Simulation summary

Q: What does r2SCAN give for VIr (space group Cmmm, orthorhombic)?
A: The mean Bader basin volume (V) is 9.1 Å³ and the mean Bader basin volume (Ir) is 18.4 Å³.

Q: What does r2SCAN give for CeMg3 (space group Fm-3m, cubic)?
A: The mean Bader basin volume (Ce) is 31.2 Å³ and the mean Bader basin volume (Mg) is 23.7 Å³.

Q: What does r2SCAN give for Ni6GaGe (space group Fm-3m, cubic)?
A: The mean Bader basin volume (Ni) is 10.9 Å³, the mean Bader basin volume (Ga) is 10.9 Å³ and the mean Bader basin volume (Ge) is 12.3 Å³.

Q: What does r2SCAN give for TiSb2 (titanium diantimonide) (space group I4/mcm, tetragonal)?
A: The mean Bader basin volume (Ti) is 11.8 Å³ and the mean Bader basin volume (Sb) is 26.6 Å³.